Compound  Symmetry  Functional  Remark  Surface semi-local DFT electron affinity (EA) [eV]  Surface ionization energy (IE) calculated with a semilocal XC functional [eV]
Ba6Na4Rb2Sr3Te12(0 0 1) surface  No. 123  r²SCAN+rVV10  from the mean of two faces 1.6 eV apart  1.79  3.65